{"compound": "InGaAlN3", "space_group": "No. 156", "system": "-2.4% (0001) biaxial strain", "method": "GGA-PBEsol", "polycrystalline transverse sound velocity [km s⁻¹]": 3.732, "elastic Debye temperature θD [K]": 544.4}
{"compound": "Mn5O8(OH)2", "space_group": "No. 8", "method": "PET-OMat", "MLIP-predicted thermal pressure coefficient αK_T at room temperature [MPa/K]": 3.28}